Compound; Symmetry; Functional; Remark; Result
Ca3In2As4; Pnnm; r2SCAN + spin-orbit coupling; The undoped crystal's own electrons and holes change the coefficient by 10 μV/K or more up to 10¹⁸ per cm³ at 900 K, and the second set's often at heavier doping and lower temperature too. Those values hang on the gap, and on giving electrons and holes the same relaxation time. r2SCAN usually makes a gap too narrow. HSE06 gives these bands a gap of 0.82 eV; "undoped electrical conductivity over relaxation time at 300 K 3.2e-06 ×10¹⁸ per Ω m s; undoped electrical conductivity over relaxation time at 600 K 0.0041 ×10¹⁸ per Ω m s; undoped electrical conductivity over relaxation time at 900 K 0.062 ×10¹⁸ per Ω m s"
PbSn3Te4; Cmmm; r2SCAN + spin-orbit coupling; The undoped crystal's own electrons and holes change the coefficient by 10 μV/K or more up to 10¹⁸ per cm³ at 300 K, up to 10¹⁹ at 600 K and up to 10²⁰ at 900 K, and the second set's often at heavier doping and lower temperature too. Those values hang on the gap, and on giving electrons and holes the same relaxation time. r2SCAN usually makes a gap too narrow. HSE06 gives these bands a gap of 0.05 eV; "ratio of a-axis electrical conductivity to relaxation time at 600 K without doping 3.2 ×10¹⁸ per Ω m s; ratio of a-axis electrical conductivity to relaxation time at 900 K without doping 7.7 ×10¹⁸ per Ω m s; b-axis electrical conductivity per relaxation time σ/τ of the undoped material at 300 K 0.90 ×10¹⁸ per Ω m s; b-axis electrical conductivity per relaxation time σ/τ of the undoped material at 600 K 2.8 ×10¹⁸ per Ω m s; b-axis electrical conductivity per relaxation time σ/τ of the undoped material at 900 K 6.7 ×10¹⁸ per Ω m s"
Cd2TeSe; I-42d; HSE06 + spin-orbit coupling; -; "ratio of a-axis electrical conductivity to relaxation time at 900 K without doping 0.0016 ×10¹⁸ per Ω m s; σ_c/τ (undoped, 900 K) 0.0017 ×10¹⁸ per Ω m s"
cubic Na3Sb; Fm-3m; r2SCAN + spin-orbit coupling; The undoped crystal's own electrons and holes change the coefficient by 10 μV/K or more up to 10¹⁸ per cm³ at 900 K, and the second set's often at heavier doping and lower temperature too. Those values hang on the gap, and on giving electrons and holes the same relaxation time. r2SCAN usually makes a gap too narrow. HSE06 gives these bands a gap of 0.96 eV; "undoped electrical conductivity over relaxation time at 600 K 0.00043 ×10¹⁸ per Ω m s; undoped electrical conductivity over relaxation time at 900 K 0.023 ×10¹⁸ per Ω m s"
Tc2P3; C2/m; r2SCAN + spin-orbit coupling; The undoped crystal's own electrons and holes change the coefficient by 10 μV/K or more up to 10²¹ per cm³ at 300 K, up to 10²¹ at 600 K and up to 10²¹ at 900 K, and the second set's often at heavier doping and lower temperature too. Those values hang on the overlap, and on giving electrons and holes the same relaxation time. r2SCAN can close a real gap. HSE06 gives these bands no gap; "σ/τ (undoped, best-conducting axis, 300 K) 210 ×10¹⁸ per Ω m s; σ/τ (undoped, best-conducting axis, 600 K) 210 ×10¹⁸ per Ω m s; σ/τ (undoped, best-conducting axis, 900 K) 210 ×10¹⁸ per Ω m s; undoped electrical conductivity normalised by relaxation time τ (second principal axis, 300 K) 110 ×10¹⁸ per Ω m s; undoped electrical conductivity normalised by relaxation time τ (second principal axis, 600 K) 120 ×10¹⁸ per Ω m s; undoped electrical conductivity normalised by relaxation time τ (second principal axis, 900 K) 120 ×10¹⁸ per Ω m s"
antiperovskite Rb3OBr; -; HSE06 + spin-orbit coupling; -; undoped electrical conductivity over relaxation time at 900 K 0.00064 ×10¹⁸ per Ω m s
CaAuSb; P63/mmc; r2SCAN + spin-orbit coupling; The undoped crystal's own electrons and holes change the coefficient by 10 μV/K or more up to 10²⁰ per cm³ at 300 K, up to 10²⁰ at 600 K and up to 10²⁰ at 900 K, and the second set's often at heavier doping and lower temperature too. Those values, of which some even have their sign reversed, hang on the overlap, and on giving electrons and holes the same relaxation time. r2SCAN can close a real gap; "undoped electrical conductivity over relaxation time at 300 K 24 ×10¹⁸ per Ω m s; undoped electrical conductivity over relaxation time at 600 K 29 ×10¹⁸ per Ω m s; undoped electrical conductivity over relaxation time at 900 K 34 ×10¹⁸ per Ω m s"
chalcopyrite zinc tin phosphide; -; r2SCAN + spin-orbit coupling; -; "ratio of a-axis electrical conductivity to relaxation time at 900 K without doping 0.0036 ×10¹⁸ per Ω m s; σ_c/τ (undoped, 900 K) 0.0033 ×10¹⁸ per Ω m s"